| compound | space group | case | theory | result |
|---|---|---|---|---|
| Cs$_{2}$MoO$_{2}$S$_{2}$(0 0 1) slab | No. 15 | 13.1 Å film | r²SCAN | specific surface energy 0.14 J/m2 |
| Cu4HfS4 | I-42m | - | r²SCAN | V/N 18.2 A^3/atom |
| La$_{3}$Ni$_{6}$Ga$_{2}$ | No. 229 | - | r²SCAN | ħω_p (intraband, unscreened) 1.84 eV; energy of the lowest plasmon mode 12.96 eV; plasmonic figure of merit −ε′/ε″ at 633 nm 0.46; opaque-surface solar absorptance α$_{sol}$ 38 %; light transmittance τ$_{v}$ of a 10 nm layer 23 %; mean ε2 over 800–2500 nm (interband only, no Drude term) 48 |
| Sc2MnAgC | P4/mmm | +1.5% uniaxial strain along [001] | r²SCAN | V/N 16.4 A^3/atom |